DFT-r2SCAN run on CaV3O6 in Immm, no. 71 finished: cell volume V = 427.6 Å³, number of formula units Z = 4